DFT results

* tetragonal perovskite PbTiO3: r²SCAN with HSE06 band edges p-type pinning level above the valence band edge 0.27 eV, n-type Fermi-level limit below the conduction band edge 0.56 eV